| Crystal | Space group | Method | Result |
|---|---|---|---|
| LiCaC2N | P1 | r2SCAN | unit-cell volume 62.60 Å³; number of formula units Z 1; volume per atom 12.52 Å³ |
| monoclinic AuPd2Lu | C2/m, #12 | HSE12s | unit cell volume (8 atoms) 138.9 Å³ |